{"formula": "trigonal Mg2O3Zn", "sg": "#164", "case": "zinc-on-magnesium antisite, optimal growth conditions for forming the defect", "xc": "r²SCAN with HSE06 band edges", "energy of formation for net charge 0 with the electron chemical potential at the VBM [eV]": 0.28}
{"formula": "Bi4Ta2O11", "sg": "P-1", "case": "Ti on Ta's site, site 2i at 0.42 0.7 0.69, in the growth that favours it most", "xc": "r²SCAN with HSE06 band edges", "energy of formation for net charge -1 with the electron chemical potential at the VBM [eV]": 1.98, "energy of formation for net charge -2 with the electron chemical potential at the VBM [eV]": 5.55}
{"formula": "anatase TiO2", "sg": "I41/amd", "case": "Br on O's site, in the growth that favours it most", "xc": "r²SCAN with HSE06 band edges", "remark": "further charges may be stable", "energy of formation for net charge 0 with the electron chemical potential at the VBM [eV]": 3.03}
{"formula": "rhombohedral platinum disulphide (PtS2)", "sg": "#166", "case": "selenium atom occupying a sulfur lattice site, optimal growth conditions for forming the defect", "xc": "r²SCAN+rVV10 with HSE06 band edges", "energy of formation for net charge +1 with the electron chemical potential at the VBM [eV]": 0.19, "energy of formation for net charge 0 with the electron chemical potential at the VBM [eV]": 0.07}
{"formula": "monoclinic O8P2SnSr", "sg": "#15", "case": "aluminum atom occupying a tin lattice site, optimal growth conditions for forming the defect", "xc": "r²SCAN with HSE06 band edges", "remark": "further charges may be stable", "energy of formation for net charge +1 with the electron chemical potential at the VBM [eV]": 1.84, "energy of formation for net charge -1 with the electron chemical potential at the VBM [eV]": 2.88}
{"formula": "trigonal Mg2SSe", "sg": "#156", "case": "hydrogen interstitial, optimal growth conditions for forming the defect", "xc": "r²SCAN with HSE06 band edges", "energy of formation for net charge +1 with the electron chemical potential at the VBM [eV]": -0.21, "energy of formation for net charge 0 with the electron chemical potential at the VBM [eV]": 2.79, "energy of formation for net charge -1 with the electron chemical potential at the VBM [eV]": 4.37}
{"formula": "GeSe2", "sg": "Fdd2", "case": "V on Ge's site, site 16b at 0.12 0.14 -0.02, in the growth that favours it most", "xc": "r²SCAN+rVV10 with HSE06 band edges", "energy of formation for net charge +1 with the electron chemical potential at the VBM [eV]": 0.43, "energy of formation for net charge 0 with the electron chemical potential at the VBM [eV]": 0.99, "energy of formation for net charge -1 with the electron chemical potential at the VBM [eV]": 2.59}
{"formula": "monoclinic In3S6Y", "sg": "#11", "case": "magnesium atom occupying an yttrium lattice site, optimal growth conditions for forming the defect", "xc": "r²SCAN with HSE06 band edges", "energy of formation for net charge +1 with the electron chemical potential at the VBM [eV]": 0.25, "energy of formation for net charge 0 with the electron chemical potential at the VBM [eV]": 1.48, "energy of formation for net charge -1 with the electron chemical potential at the VBM [eV]": 2.07}
{"formula": "tetragonal dimagnesium titanate (Mg2TiO4)", "sg": "#91", "case": "samarium atom occupying a magnesium lattice site, Wyckoff position 4c at (0.25, 0.25, 0.38), growth conditions giving the defect its lowest formation energy", "xc": "r²SCAN with HSE06 band edges", "remark": "further charges may be stable", "energy of formation for net charge +1 with the electron chemical potential at the VBM [eV]": -2.88, "energy of formation for net charge 0 with the electron chemical potential at the VBM [eV]": 1.32}
{"formula": "monoclinic N2O3Ti3", "sg": "#8", "case": "sulfur atom occupying a nitrogen lattice site, Wyckoff position 2a at (0.82, 0, 0.06), chemical potentials set by the host's decomposition phases", "xc": "r²SCAN with HSE06 band edges", "remark": "further charges may be stable", "energy of formation for net charge 0 with the electron chemical potential at the VBM [eV]": 2.15}
{"formula": "6H-SiC", "sg": "P63mc", "case": "B on Si's site, site 2b at 1/3 2/3 0.17, in the growth that favours it most", "xc": "r²SCAN with HSE06 band edges", "remark": "further charges may be stable", "energy of formation for net charge 0 with the electron chemical potential at the VBM [eV]": 2.56, "energy of formation for net charge -1 with the electron chemical potential at the VBM [eV]": 2.98}
{"formula": "Lu2WO6", "sg": "P212121", "case": "Cl on O's site, site 4a at 0.18 0.64 0.82, in the growth that favours it most", "xc": "r²SCAN with HSE06 band edges", "energy of formation for net charge +1 with the electron chemical potential at the VBM [eV]": -2.12, "energy of formation for net charge 0 with the electron chemical potential at the VBM [eV]": 1.79}
{"formula": "NASICON-type O12P3RbSn2", "case": "nitrogen atom occupying an oxygen lattice site, at (0.09, 0.86, 0.7), Wyckoff 18f, defect E_form minimized over allowed chemical potentials", "xc": "r²SCAN with HSE06 band edges", "energy of formation for net charge +1 with the electron chemical potential at the VBM [eV]": 1.29, "energy of formation for net charge 0 with the electron chemical potential at the VBM [eV]": 2.69, "energy of formation for net charge -1 with the electron chemical potential at the VBM [eV]": 5.85}
{"formula": "rhombohedral ditin trioxide (Sn2O3)", "sg": "#148", "case": "hydrogen interstitial, optimal growth conditions for forming the defect", "xc": "r²SCAN+rVV10 with HSE06 band edges", "energy of formation for net charge +1 with the electron chemical potential at the VBM [eV]": -0.02, "energy of formation for net charge 0 with the electron chemical potential at the VBM [eV]": 2.28, "energy of formation for net charge -1 with the electron chemical potential at the VBM [eV]": 3.71}
{"formula": "monoclinic Ba2Bi2O5", "sg": "#14", "case": "hydrogen interstitial, optimal growth conditions for forming the defect", "xc": "r²SCAN with HSE06 band edges", "energy of formation for net charge +1 with the electron chemical potential at the VBM [eV]": -1.43, "energy of formation for net charge -1 with the electron chemical potential at the VBM [eV]": 3.89}
{"formula": "zinc-blende GeSi", "sg": "#216", "case": "arsenic atom occupying a germanium lattice site, optimal growth conditions for forming the defect", "xc": "r²SCAN with HSE06 band edges", "remark": "further charges may be stable", "energy of formation for net charge +1 with the electron chemical potential at the VBM [eV]": 0.07}
{"formula": "trigonal Li3Sb2Sm", "sg": "#164", "case": "ytterbium atom occupying a samarium lattice site, optimal growth conditions for forming the defect", "xc": "r²SCAN with HSE06 band edges", "remark": "further charges may be stable; Its formation energy is below zero at every Fermi level, so either the crystal takes up this defect in bulk, or a competing phase that would limit it isn't listed", "energy of formation for net charge -1 with the electron chemical potential at the VBM [eV]": -0.15}
{"formula": "γ-manganese tetraphosphide", "case": "arsenic atom occupying a phosphorus lattice site, 4a position (0.2, 0.25, 0.44), optimal growth conditions for forming this defect", "xc": "r²SCAN with HSE06 band edges", "energy of formation for net charge -1 with the electron chemical potential at the VBM [eV]": 1.56, "energy of formation for net charge -2 with the electron chemical potential at the VBM [eV]": 3.24}
{"formula": "anti-ReO3 tricopper nitride", "case": "hydrogen interstitial, optimal growth conditions for forming the defect", "xc": "r²SCAN with HSE06 band edges", "remark": "further charges may be stable", "energy of formation for net charge +1 with the electron chemical potential at the VBM [eV]": 1.81, "energy of formation for net charge -1 with the electron chemical potential at the VBM [eV]": 2.72}
{"formula": "tetragonal Ga2GeSe", "sg": "#122", "case": "praseodymium atom occupying a gallium lattice site, optimal growth conditions for forming the defect", "xc": "r²SCAN with HSE06 band edges", "energy of formation for net charge +2 with the electron chemical potential at the VBM [eV]": 2.30, "energy of formation for net charge +1 with the electron chemical potential at the VBM [eV]": 2.53, "energy of formation for net charge 0 with the electron chemical potential at the VBM [eV]": 2.87, "energy of formation for net charge -1 with the electron chemical potential at the VBM [eV]": 4.90}
{"formula": "InAl3Sb4", "sg": "P-43m", "case": "Sb vacancy, in the growth that favours it most", "xc": "r²SCAN+rVV10 with HSE06 band edges", "remark": "further charges may be stable", "energy of formation for net charge -3 with the electron chemical potential at the VBM [eV]": 6.33}
{"formula": "Cu3VTe3S", "sg": "R3m", "case": "Pm on Cu's site, in the growth that favours it most", "xc": "r²SCAN with HSE06 band edges", "remark": "further charges may be stable", "energy of formation for net charge +2 with the electron chemical potential at the VBM [eV]": 2.30, "energy of formation for net charge +1 with the electron chemical potential at the VBM [eV]": 2.30}
{"formula": "t-zirconium(IV) oxide", "case": "silver interstitial, optimal growth conditions for forming the defect", "xc": "r²SCAN with HSE06 band edges", "remark": "further charges may be stable", "energy of formation for net charge +2 with the electron chemical potential at the VBM [eV]": 0.52, "energy of formation for net charge +1 with the electron chemical potential at the VBM [eV]": 2.04, "energy of formation for net charge 0 with the electron chemical potential at the VBM [eV]": 7.26, "energy of formation for net charge -1 with the electron chemical potential at the VBM [eV]": 12.16}
{"formula": "monoclinic Ag2Al2STe3", "sg": "#5", "case": "magnesium atom occupying an aluminum lattice site, optimal growth conditions for forming the defect", "xc": "r²SCAN+rVV10 with HSE06 band edges", "energy of formation for net charge 0 with the electron chemical potential at the VBM [eV]": 1.51, "energy of formation for net charge -1 with the electron chemical potential at the VBM [eV]": 1.59}